First-principles data

With DFT (r2SCAN), we obtain for antiperovskite InSm3N a S_vib(50 K) of 28.0 J/(mol K), a S_vib(100 K) of 76.5 J/(mol K), a S_vib(200 K) of 145.0 J/(mol K), a S_vib(298 K) of 190.0 J/(mol K), a S_vib(600 K) of 274.0 J/(mol K) and a S_vib(1000 K) of 337.0 J/(mol K).
Calculations on Cu3K3P2 (space group R-3m) with DFT (r2SCAN) yield a S_vib(50 K) of 45.6 J/(mol K), a S_vib(100 K) of 120.8 J/(mol K), a S_vib(200 K) of 230.4 J/(mol K), a S_vib(298 K) of 303.2 J/(mol K), a S_vib(600 K) of 438.4 J/(mol K) and a S_vib(1000 K) of 539.2 J/(mol K).
Calculations on MoScMg2O6 (space group P1) with r2SCAN+U yield a S_vib(50 K) of 4 J/(mol K), a S_vib(100 K) of 27 J/(mol K), a S_vib(200 K) of 96 J/(mol K), a S_vib(298 K) of 162 J/(mol K), a S_vib(600 K) of 310 J/(mol K) and a S_vib(1000 K) of 431 J/(mol K).
Calculations on ZnCsBP2O8 (space group P-1) with DFT (r2SCAN) yield a S_vib(50 K) of 34 J/(mol K), a S_vib(100 K) of 83 J/(mol K), a S_vib(200 K) of 168 J/(mol K), a S_vib(298 K) of 239 J/(mol K), a S_vib(600 K) of 407 J/(mol K) and a S_vib(1000 K) of 556 J/(mol K).
With r2SCAN+U, we obtain for CoZn2TeO6 (space group C2/c) a S_vib(50 K) of 11 J/(mol K), a S_vib(100 K) of 47 J/(mol K), a S_vib(200 K) of 124 J/(mol K), a S_vib(298 K) of 192 J/(mol K), a S_vib(600 K) of 341 J/(mol K) and a S_vib(1000 K) of 462 J/(mol K).
Calculations on BiBa2F8 (space group Imm2) with DFT (r2SCAN) yield a S_vib(50 K) of 42 J/(mol K), a S_vib(100 K) of 118 J/(mol K), a S_vib(200 K) of 251 J/(mol K), a S_vib(298 K) of 345 J/(mol K), a S_vib(600 K) of 528 J/(mol K) and a S_vib(1000 K) of 666 J/(mol K).
Calculations on FeZrF6 (space group P-1) with r2SCAN+U yield a S_vib(50 K) of 23.2 J/(mol K), a S_vib(100 K) of 71.2 J/(mol K), a S_vib(200 K) of 156.0 J/(mol K), a S_vib(298 K) of 219.2 J/(mol K), a S_vib(600 K) of 347.2 J/(mol K) and a S_vib(1000 K) of 446.4 J/(mol K).
Calculations on Zn3Ni2Ge (space group Fd-3m) with DFT (r2SCAN) yield a S_vib(50 K) of 22.8 J/(mol K), a S_vib(100 K) of 73.8 J/(mol K), a S_vib(200 K) of 155.4 J/(mol K), a S_vib(298 K) of 210.6 J/(mol K), a S_vib(600 K) of 312.0 J/(mol K) and a S_vib(1000 K) of 387.6 J/(mol K).
Measurements on AgSCN (thiocyanate, C2/c) find a standard entropy of 31.3 cal/(mol K) (298 K). With DFT (r2SCAN), we obtain for orthorhombic AgSCN (space group Pnnm) a S_vib(50 K) of 28.8 J/(mol K), a S_vib(100 K) of 58.8 J/(mol K), a S_vib(200 K) of 102.0 J/(mol K), a S_vib(298 K) of 132.0 J/(mol K), a S_vib(600 K) of 190.8 J/(mol K) and a S_vib(1000 K) of 237.2 J/(mol K).
With DFT (r2SCAN), we obtain for AuMgLaP2 (space group P3m1) a S_vib(50 K) of 26.0 J/(mol K), a S_vib(100 K) of 65.0 J/(mol K), a S_vib(200 K) of 129.0 J/(mol K), a S_vib(298 K) of 173.0 J/(mol K), a S_vib(600 K) of 257.0 J/(mol K) and a S_vib(1000 K) of 320.0 J/(mol K).
With DFT (r2SCAN), we obtain for NaC4N3 (space group P-1) a S_vib(50 K) of 19.2 J/(mol K), a S_vib(100 K) of 56.0 J/(mol K), a S_vib(200 K) of 117.6 J/(mol K), a S_vib(298 K) of 165.6 J/(mol K), a S_vib(600 K) of 267.2 J/(mol K) and a S_vib(1000 K) of 353.6 J/(mol K).
Calculations on ThAc3Cs3Se8 (space group R-3m) with r2SCAN+rVV10 yield a S_vib(50 K) of 140 J/(mol K), a S_vib(100 K) of 322 J/(mol K), a S_vib(200 K) of 556 J/(mol K), a S_vib(298 K) of 700 J/(mol K), a S_vib(600 K) of 960 J/(mol K) and a S_vib(1000 K) of 1150 J/(mol K).